First-principles data

[HSE06] orthorhombic MgHg2Zn3Se6 (space group Pmm2): density = 5.909 g/cm^3, mean nearest-neighbor separation = 2.526 angstrom, unit-cell parameter a = 4.157 angstrom, b = 4.161 angstrom, c-axis length = 17.80 angstrom, mean distance d_avg of the 4 nearest atoms from the Mg site = 2.562 angstrom
[r2SCAN+rVV10] RbZr5Te8 (space group C2/m): density = 6.23 g/cm^3, energy relative to the most stable decomposition products = -10 meV per atom, E_coh per atom = 4.76 eV/atom, N(EF) = 0.38 per eV per atom
[r2SCAN+U+rVV10] orthorhombic Ca3Cu8O11 (space group Pmmn): density = 5.41 g/cm^3, energy relative to the most stable decomposition products = 58 meV per atom
[r2SCAN+rVV10] amorphous Si36Se55Te9 (remark: a learned potential made the glass): density = 3.396 g/cm^3, Young modulus = 15.213 GPa, mean coordination number (MCN) = 2.723, average bond distance = 2.328 angstrom, formation energy = -0.319 eV/atom
[r2SCAN] monoclinic zinc metasilicate pyroxene: density = 4.23 g/cm^3 [expt.: ZnSiO3 (amorphous): density = 3.86 g/cm³ (glass)]
[r2SCAN+rVV10] monoclinic NaSrCdInS4 (space group P2/m): density = 4.37 g/cm^3, E_coh per atom = 3.74 eV/atom
[r2SCAN] tetragonal MnCoGa (space group I4mm): density = 7.94 g/cm^3, energy relative to the most stable decomposition products = -6 meV per atom, E_coh per atom = 3.85 eV/atom, N(EF) = 0.17 per eV per atom
[r2SCAN] tetragonal Pd2InAl (space group P4/mmm): density = 9.30 g/cm^3, energy relative to the most stable decomposition products = 14 meV per atom, E_coh per atom = 4.28 eV/atom, N(EF) = 0.31 per eV per atom